Simulation summary

Calculations on a (10-10) slab of Pt5Ni intermetallic (P-62m) (8.1 Å slab) with PBEsol+DMFT yield an electronic specific heat coefficient C_el/T of 34.650 mJ/(mol K²). Calculations on Sr2NiAs2 (C2/m) with r²SCAN yield an E_hull of 54 meV/atom, an E_coh of 3.80 eV per atom, a density of states at the Fermi level of 0.50 per eV per atom, a Sommerfeld parameter γ from the bare DOS at E_F of 5.90 mJ/(mol K²) and a theoretical density of 5.21 g/cm³. Calculations on Mg2FeRh4Sn intermetallic (P4/mmm) with r²SCAN yield an E_hull of 24 meV/atom, an E_coh of 4.67 eV per atom, a density of states at the Fermi level of 0.21 per eV per atom, a Sommerfeld parameter γ from the bare DOS at E_F of 4.00 mJ/(mol K²), a theoretical density of 8.97 g/cm³ and a formation energy with SOC of -0.530 eV per atom. Calculations on titanium chromium boride (TiCrB4) (Immm) with r²SCAN yield an E_hull of 23 meV/atom, an E_coh of 6.20 eV per atom, a density of states at the Fermi level of 0.19 per eV per atom, a Sommerfeld parameter γ from the bare DOS at E_F of 2.70 mJ/(mol K²) and a theoretical density of 4.85 g/cm³. With PBEsol+DMFT, we obtain for Pt2Co4NiAl7 intermetallic (Pm) an electronic specific heat coefficient C_el/T of 49.57 mJ/(mol K²). With r²SCAN, we obtain for magnesium palladium oxide (Mg2PdO4) (Cmmm) a vibrational entropy at 50 K of 2.8 J/(mol K), a vibrational entropy at 100 K of 16.1 J/(mol K), a vibrational entropy at 200 K of 59.5 J/(mol K), a vibrational entropy at 298 K of 103.6 J/(mol K), a vibrational entropy at 600 K of 206.5 J/(mol K) and a vibrational entropy at 1000 K of 291.2 J/(mol K). Calculations on spinel magnesium cobaltite (MgCo2O4) with r2SCAN+U yield a C_V at 50 K of 5.6 J/(mol K), a C_V at 100 K of 25.9 J/(mol K), a C_V at 200 K of 79.8 J/(mol K), a C_V at 298 K of 116.9 J/(mol K), a C_V at 600 K of 156.1 J/(mol K) and a C_V at 1000 K of 167.3 J/(mol K). With r²SCAN, we obtain for LaMnCo2 intermetallic (Pmmn) an E_hull of 194 meV/atom, an E_coh of 4.09 eV per atom, a density of states at the Fermi level of 0.78 per eV per atom, a Sommerfeld parameter γ from the bare DOS at E_F of 7.36 mJ/(mol K²) and a theoretical density of 6.70 g/cm³. Calculations on delta-Sb2Te with r2SCAN+rVV10 yield an E_hull of 6 meV/atom, an E_coh of 2.77 eV per atom, a density of states at the Fermi level of 0.05 per eV per atom, a Sommerfeld parameter γ from the bare DOS at E_F of 0.36 mJ/(mol K²), a theoretical density of 6.46 g/cm³ and a formation energy with SOC of -0.062 eV per atom. With r²SCAN, we obtain for Sr2RhAuN (P4/mmm) an E_hull of 0.0 meV/atom, an E_coh of 4.20 eV per atom, a density of states at the Fermi level of 0.39 per eV per atom, a Sommerfeld parameter γ from the bare DOS at E_F of 4.60 mJ/(mol K²), a theoretical density of 7.41 g/cm³ and a formation energy with SOC of -0.741 eV per atom. Calculations on thiospinel CuIr2S4 with r²SCAN yield an E_hull of 0.0 meV/atom, an E_coh of 4.77 eV per atom, a density of states at the Fermi level of 0.56 per eV per atom, a Sommerfeld parameter γ from the bare DOS at E_F of 9.24 mJ/(mol K²), a theoretical density of 8.00 g/cm³ and a formation energy with SOC of -0.501 eV per atom. When it is measured, the density is 7.84 g/cm³ (cuproiridisite). Calculations on Ba8Pd3Ag (R-3m) with r2SCAN+rVV10 yield an E_hull of 19 meV/atom, an E_coh of 3.19 eV per atom, a density of states at the Fermi level of 0.63 per eV per atom, a Sommerfeld parameter γ from the bare DOS at E_F of 17.8 mJ/(mol K²) and a theoretical density of 4.66 g/cm³.